monoclinic SrCaO$_{4}$ (P2/c, no. 13)
functional: SCAN+rVV10
unit-cell volume: 164.8 Å³
number of formula units Z: 2

trigonal RhAgCuAl$_{5}$ (P3m1, no. 156)
functional: OFR2
unit-cell volume (8 atoms): 122.5 Å³

orthorhombic SrPb$_{2}$SiCl$_{2}$ (Immm, no. 71)
functional: rVV10
unit-cell volume: 376.0 Å³
number of atoms in the cell: 12
volume per atom: 31.33 Å³

tetragonal NbGa (I4$_{1}$/amd, no. 141)
functional: PET-OMat-S (machine-learned potential)
unit-cell volume: 269.8 Å³
number of atoms in the cell: 16

rhombohedral Sr$_{2}$H$_{2}$(BH$_{4}$)I (R3m, no. 160)
functional: r2SCAN
unit-cell volume (hexagonal axes, 30 atoms): 548.4 Å³

NaTl-type LiGa
functional: r2SCAN
unit-cell volume (Z = 8): 234.9 Å³

orthorhombic Sn$_{2}$Ge$_{4}$SiC (Fmm2, no. 42)
functional: SevenNet-l3i5 (machine-learned potential)
unit-cell volume: 728.5 Å³
number of formula units Z: 4
volume per atom: 22.76 Å³

rhombohedral As$_{4}$Te$_{3}$ (R$\bar{3}$m, no. 166)
functional: PET-OMAD-S (machine-learned potential)
unit-cell volume (hexagonal axes): 522.3 Å³
number of formula units Z: 3